First-principles data

When Li2HfCl6 (R-3, #148) is calculated with DFT-LDA, the conventional cell volume (hexagonal axes) is 552.9 Å³, the number of formula units Z is 3 and the volume per atom is 20.48 Å³.
When CuMo8 (I4/mmm, #139) is calculated with EAM (force field), the cell volume is 277.6 Å³ and the number of atoms in the cell is 18.
When Ni8Au3 (C2/m, #12) is calculated with EAM (force field), the unit cell volume (22 atoms) is 277.0 Å³ and the volume per atom is 12.59 Å³.
When Sn2Pb5Si (P3m1, #156) is calculated with PET-OMat-S (machine-learned potential), the volume of the unit cell is 307.4 Å³ and the number of atoms in the cell is 8.
When Fe3CoNi8 (Pmmm, #47) is calculated with MACE-MPA-0 (machine-learned potential), the unit cell volume is 134.1 Å³ and the number of atoms in the cell is 12.
When ZnSiN2 (P3m1) is calculated with r2SCAN meta-GGA, the volume of the unit cell is 41.90 Å³ and the number of atoms in the cell is 4.
When CdCu2SiSe4 (I-42m, #121) is calculated with r2SCAN meta-GGA, the volume of the conventional unit cell is 358.2 Å³ and the number of formula units Z is 2.
When BaCu2TiS4 (I222) is calculated with r2SCAN meta-GGA, the unit cell volume (16 atoms) is 369.6 Å³.
When cinnabar-type CdTe (P3121) is calculated with PET-MAD-S 1.6 (machine-learned potential), the unit-cell volume (6 atoms) is 188.2 Å³ and the volume per atom is 31.37 Å³.
We ran GAM on GeSc2Te4 (I-4m2) and found that its conventional cell volume is 440.7 Å³, its number of atoms in the cell is 14 and its volume per atom is 31.48 Å³.
When Mn2Cu3ZnAl2 (P-4m2) is calculated with r2SCAN meta-GGA, the unit cell volume is 105.4 Å³, the number of formula units Z is 1 and the volume per atom is 13.18 Å³.
We ran DFT (PBEsol) on Ba2SeH2 (I4/mmm, #139) and found that its unit cell volume is 233.5 Å³ and its number of formula units Z is 2.
When AsSbSTe2 (R3m, #160) is calculated with PBE+D3(BJ), the cell volume (hexagonal axes, Z = 3) is 397.1 Å³.
We ran DFT-LDA on Ga5P3As2 (R3m, #160) and found that its cell volume V (hexagonal axes) is 615.5 Å³ and its number of formula units Z is 3.
We ran PET-OMAD-S+D3(BJ) (machine-learned potential) on Mg3ReH7 (P6_3/mmc, #194) and found that its unit cell volume is 202.6 Å³ and its number of formula units Z is 2.
When tetragonal U3Si is calculated with PBE+D3, the unit cell volume (Z = 4) is 294.9 Å³.